According to r2SCAN+rVV10, SrSnN2 (R-3m) has a cell volume V (hexagonal axes) of 172.0 Å³ and a number of atoms in the cell of 12.
According to r²SCAN, CoPd (Pmma) has a volume of the unit cell (Z = 2) of 52.70 Å³.
According to r²SCAN, monoclinic TiHfO₄ (P2/c) has a cell volume V (12 atoms) of 125.1 Å³.
According to vdW-DF2, tetragonal Ba₂Sb (I4/mmm) has a volume of the unit cell of 555.7 Å³ and a number of atoms in the cell of 12.
At the rMS-RPBEl level, tetragonal Pt₅ScAs (P4/mmm) shows a cell volume (7 atoms) of 112.4 Å³.
According to PBEsol, In2Ge2O7 (Fd-3m) has a cell volume (Z = 8) of 930.1 Å³.
According to r2SCAN+SOC, tetragonal InPt₂Sc₃ (P4/mmm) has a volume of the conventional unit cell of 116.0 Å³, a number of atoms in the cell of 6 and a volume per atom of 19.33 Å³.
According to r²SCAN, tetragonal Ga₂B₃N₃P₂ (I-4m2) (remark: doubtful: it relaxed to a cell whose proportions differ from the given one's by over 8%) has a volume of the unit cell of 205.2 Å³, a number of formula units Z of 2 and a volume per atom of 10.26 Å³.
At the PBEsol level, CsLiSO4 (F-43m) shows a cell volume (28 atoms) of 474.0 Å³.
According to PET-OMat-S (machine-learned potential), rhombohedral ScAgO₂ (R-3m) has a volume of the conventional unit cell (hexagonal axes) of 200.9 Å³ and a number of atoms in the cell of 12.
According to MACE-MPA-0 (machine-learned potential), Ba2IrO4 (I4/mmm) has a cell volume of 223.6 Å³ and a number of atoms in the cell of 14.
According to HSE06, Cu2ZnSiS4 (Fmm2) has a unit cell volume of 584.9 Å³, a number of formula units Z of 4 and a volume per atom of 18.28 Å³.
According to r²SCAN, orthorhombic NiMo (Pmma) has a unit cell volume (Z = 2) of 51.48 Å³.
According to r2SCAN+U+rVV10, monoclinic VNp₂Cl₈ (C2/m) has a volume of the unit cell of 555.3 Å³ and a number of formula units Z of 2.
According to Tersoff (force field), SiGe (P3m1) has a unit cell volume of 127.7 Å³ and a number of atoms in the cell of 6.
At the PBEsol level, orthorhombic AlCuZn (Ama2) shows a unit cell volume (12 atoms) of 160.0 Å³.
At the r²SCAN level, Ba3In2O5Se (P4/mmm) shows a unit cell volume of 208.8 Å³, a number of formula units Z of 1 and a volume per atom of 18.98 Å³.
According to r²SCAN, monoclinic Au₆Fr₂Se₃S (Cm) has a unit cell volume of 768.9 Å³ and a number of formula units Z of 2.
According to r²SCAN, trigonal Nb₂YRb₃O₈ (P-3m1) has a conventional cell volume of 262.1 Å³, a number of formula units Z of 1 and a volume per atom of 18.72 Å³.
According to SevenNet-l3i5+D3(BJ) (machine-learned potential), tetragonal LaOI (P4/nmm) has a unit-cell volume of 156.6 Å³ and a number of formula units Z of 2.
At the LDA level, trigonal Sn₆NiCo₂ (P-3m1) shows a unit cell volume (9 atoms) of 169.6 Å³.
According to r²SCAN, arsenopyrite (FeAsS) has a conventional cell volume (Z = 4) of 170.6 Å³ and a volume per atom of 14.22 Å³.
According to PET-OMAD-S (machine-learned potential), hexagonal Ta₅C₆ (P6₃/mcm) has a unit cell volume (22 atoms) of 256.2 Å³ and a volume per atom of 11.65 Å³.
According to r2SCANh, tetragonal ZnHg₃Mg₄Si₈P₁₆ (I-4) has a cell volume V of 1320 Å³ and a number of atoms in the cell of 64.